First-principles data

AlInN2 (P4/mmm) by GGA-PBEsol -> conventional cell volume 42.90 Å³, number of formula units Z 1, volume per atom 10.72 Å³